DFT results

* Na7Cd (space group Fm-3m): PBEsol with the coupling to phonons Sommerfeld coefficient 13.58 mJ/(mol K²)